Calculated properties

We ran DFT-r2SCAN on CGeZn (P1) (remark: the magnetic order is undecided) and found that its net moment is 0.04 μB/formula unit.
When KNaSe (P-62m) is calculated with r2SCAN+rVV10, the net moment is 0.00 μB/formula unit.
We ran RPBE on B4Mn3 (Immm) and found that its net moment is 2.22 μB/formula unit.
We ran DFT-r2SCAN on Cu4Li3Te4 (P4mm) and found that its net moment is 0.00 μB/formula unit.
When CMoSr (Cmm2) is calculated with DFT-r2SCAN (remark: the magnetic order is undecided), the net moment is 0.00 μB/formula unit.
We ran DFT-r2SCAN on Cu2MgO4 (I41/amd) and found that its net moment is 0.00 μB/formula unit.
We ran rSCAN on MgMn2Ti (P4/mmm) (remark: doubtful; another spin order may be lower) and found that its net moment is 3.84 μB/formula unit.
We ran DFT-r2SCAN on RbCuThSeS2 (Cmcm) and found that its net moment is 0.00 μB/formula unit.
We ran DFT-r2SCAN on HfMnSi (P-62m) and found that its net moment is 2.65 μB/formula unit.
We ran r2SCAN+rVV10 on RbS2Y (R-3m) and found that its net moment is 0.00 μB/formula unit.
We ran DFT-r2SCAN on CrCu2O8P2 (P-1) and found that its net moment is 0.00 μB/formula unit.
We ran HSEsol on BaCd2Sb2 (I4/mmm) and found that its net moment is 0.00 μB/formula unit.